First-principles data

| formula | space group | system | theory | remark | result |
|---|---|---|---|---|---|
| Sm2Zr2O7 | Fd-3m | (111) surface | r2SCAN meta-GGA | may be polar | surface energy γ 1.59 J/m^2 |
| Cs3TlU2Se6 | C2/m | - | r2SCAN+rVV10 | - | formation energy -1.44 eV atom⁻¹ |
| In$_{3}$Ag$_{3}$Ba | Pmmn | - | r2SCAN+rVV10 | - | formation energy -0.31 eV atom⁻¹ |
| (0 1 0) Cu$_{2}$Pt$_{3}$Fe surface | Cmmm | 11.7 Å film | WC | - | D(E) averaged from about 0.2 eV below to about 0.2 eV above E$_{F}$ 0.648 states/eV per atom; spin polarization around the Fermi energy -35.31 %; maximum spin magnetic moment on a single atom 3.147 μB |
| BiTaLi$_{2}$O$_{6}$ | R3 | +0.5% biaxial strain in the (0001) plane | r2SCAN meta-GGA | - | ΔE vs. the undeformed cell 0.383 meV/atom; avg. in-plane stress (+ = tension) 1.112 GPa |
| Co$_{2}$YP$_{2}$ | P4/nmm | - | r2SCAN meta-GGA | - | CIE 1976 lightness 74; colour parameter a* -3; CIELAB b* 3; chroma in the CIE L*a*b* colour space 4 |
| Pa$_{2}$F$_{9}$ | I$\bar{4}$3m | - | HSE06 hybrid DFT | - | calculated E$_{gap}$ 0.00 eV |
| amorphous Hf0.7Ca0.3O1.7 on 4H-SiC | - | - | r2SCAN with hybrid band edges | a learned potential made the glass; this method failed a lab check: barrier for electrons | E$_{c}$(insulator) - E$_{c}$(semiconductor) 0.798 eV |
| GeSiO$_{4}$ | I$\bar{4}$ | - | r2SCAN meta-GGA | - | V$_{zz}$(Ge) 0.24 ×10²¹ V/m²; Ge-site field-gradient asymmetry parameter 0.00; magnitude of the Ge quadrupole coupling constant 1.15 MHz; highest Ge NQR frequency 0.192 MHz; V$_{zz}$(Si) 0.155 ×10²¹ V/m²; Si-site field-gradient asymmetry parameter 0.00 |
| Ir$_{2}$MnHf | Fm$\bar{3}$m | - | r2SCAN meta-GGA | - | d$_{NN}$(Hf–Ir) 2.74 Å; d$_{NN}$(Mn–Ir) 2.74 Å |
| CdBeS2 | Pna21 | - | r2SCAN, at 0 K, by one route | - | spontaneous polarization P$_{s}$ 64.5 μC/cm² |
| La4InSi3 | Pmm2 | - | r2SCAN meta-GGA | - | logarithmic volume derivative of the magnetic moment 0.16; B 63.5 GPa |
| InAlN2 | Pna21 | In vacancy, in equilibrium with the phases into which the crystal would decompose | r2SCAN with HSE06 band edges | - | E$_{form}$ (E$_{F}$ at midgap) 6.09 eV |
| Sc$_{2}$SeS | P6$_{3}$/mmc | - | r2SCAN meta-GGA | - | Bader volume averaged over Sc sites 11.0 Å³; Bader volume averaged over Se sites 28.8 Å³; Bader volume averaged over S sites 24.8 Å³ |
| H$_{5}$NCl$_{2}$ | Imm2 | +1.8% shear strain between [010] and [001] | HSE06+BSE | - | binding energy of the first direct exciton 1.193 eV; first bright exciton energy E$_{X}$ 5.680 eV; n at 589 nm including e–h interaction 1.685 |
| CdV$_{2}$O$_{10}$P$_{2}$ | P2$_{1}$/c | - | r2SCAN+U | - | effective electron mass at 33° to the a* axis 49 m_e |
| InZnZrHf | P4mm | - | r2SCAN meta-GGA | without LO-TO splitting | highest-frequency Γ mode without LO–TO splitting 194 cm^-1 |
| C2N2 | Pbca | +2% biaxial strain in the (001) plane | HSE06+D3 | - | calculated E$_{gap}$ 6.27 eV |
| La$_{6}$CBi$_{2}$ | Fm$\bar{3}$m | - | r2SCAN+rVV10 | - | formation energy -0.62 eV atom⁻¹ |
| La6CrGe2S14 | P1 | - | r2SCAN meta-GGA | - | ratio of bulk to shear moduli (K/G) 1.95; compressional wave velocity 4.86 km/s; transverse wave speed c$_{T}$ 2.68 km/s; Debye-averaged speed of sound 2.99 km/s; T$_{Debye}$ 310 K; κ$_{min}$ 0.69 W m-1 K-1 |
| OsPaBa$_{2}$O$_{8}$ | P$\bar{1}$ | - | HSE06 hybrid DFT | - | calculated E$_{gap}$ 1.65 eV |
| Ca3Te2S | P-3m1 | at 600 K | r2SCAN+rVV10 | - | phonon frequency below which 50% of the heat is carried for a grain size of 100 nm 63 cm^-1; phonon frequency below which 90% of the heat is carried for a grain size of 100 nm 153 cm^-1 |
| Zn$_{2}$Sr$_{2}$As$_{3}$ | C2/m | substitutional Sn on the As site (SnAs), site 4i at 0.43 0 0.38 | HSE06 hybrid DFT | - | trap level E$_{t}$ − E$_{v}$ (+/0) 0.14 eV; trap depth E$_{c}$ − E$_{t}$ (+/0) 0.51 eV; trap level E$_{t}$ − E$_{v}$ (0/-) 0.53 eV; trap depth E$_{c}$ − E$_{t}$ (0/-) 0.12 eV |
| HgAcH$_{2}$F$_{8}$ | P$\bar{1}$ | - | r2SCAN shifted to the HSE06 gap | - | calculated energy difference ΔE (absorption onset minus band gap) 0.12 eV; direct absorption onset at α = 10 μm⁻¹ 2.18 eV; absorption coefficient at 589 nm from direct transitions 0.00 per μm; ideal solar cell efficiency η (thickness L = 0.5 μm, direct absorption) 16.6 % |
| ZnMn$_{2}$Ge | P4/mmm | - | r2SCAN meta-GGA | - | Ge 4p orbital occupancy per atom 3.6; centre of gravity of the occupied Ge 4p states with respect to the Fermi energy -3.85 eV |
| PbTa$_{3}$ | I$\bar{4}$2m | -1.5% biaxial strain in the (110) plane | r2SCAN meta-GGA | - | strain along the (110) plane normal 1.075 % |
| Na2Li2NiF6 | P-31m | - | r2SCAN+U | - | magnetic moment at the Ni site 1.76 μB; magnetic moment at the F site 0.03 μB |
| (1 0 1) Fe$_{2}$BaSi$_{2}$ surface | I4/mmm | 11.4 Å film | DFT-LDA | - | calculated E$_{gap}$ 0.00 eV |
| CrIn$_{16}$GdAs$_{6}$Se$_{36}$ | P1 | - | r2SCAN+rVV10 | - | formation energy -0.56 eV atom⁻¹ |
| Mo$_{9}$W$_{2}$Nb | Immm | -1.5% biaxial strain in the (010) plane | PET-OMat-S (machine-learned potential) | - | min. optical phonon freq. at Γ (imag. as negative) 130.5 cm^-1 |
| amorphous Si$_{24}$S$_{76}$ (at.%) | - | - | r2SCAN+rVV10 | a learned potential made the glass | ρ 1.87 g/cc |
| NbTi$_{5}$C$_{5}$ | C2/m | - | r2SCAN meta-GGA | - | Ti 3d orbital occupancy per atom 2.7; centre of gravity of the occupied Ti 3d states with respect to the Fermi energy -2.89 eV; Nb 4d orbital occupancy per atom 3.9; C 2p orbital occupancy per atom 3.3; centre of gravity of the occupied C 2p states with respect to the Fermi energy -3.58 eV |